DFT results

[r2SCAN] lead lutetium yttrium oxide PbLu5Y6O18 [#1]: total spin moment per formula unit = 0.00 μB